Simulation summary

Q: What does rev-vdW-DF2 give for ZnGeO₂ in C2/m?
A: The unit cell volume (16 atoms) is 192.1 Å³.

Task: estimate the DFT (r2SCAN) result for WBaO₃ in Pm-3m.
Answer: unit cell volume 66.42 Å³ and number of formula units Z 1